Q: What does r²SCAN with HSE06 band edges give for a Fe-on-Cu substitution (FeCu) in KBi₂CuS₄ in Cmc2₁, no. 36 (remark: further charges may be stable)?
A: The emission width at 300 K (hole capture at charge +1) is 0.34 eV.

Q: What does r²SCAN+rVV10 with HSE06 band edges give for a Cs vacancy (VCs) in CsTmS₂ in R-3m, no. 166 (in the growth that favours it most) (remark: further charges may be stable)?
A: The formation energy with Fermi level in mid gap is -0.09 eV.

Q: What does r²SCAN give for InSn₂S₄ in Cmmm, no. 65?
A: The elastic constant (C44) is 25.0 GPa, the elastic constant (C55) is 36.9 GPa and the elastic constant (C66) is 16.3 GPa.

Task: estimate the PET-OMat-S (machine-learned potential) result for NaGaTe2 in P-4m2 (-1% biaxial strain in the (001) plane).
Answer: volume 35 Å³/atom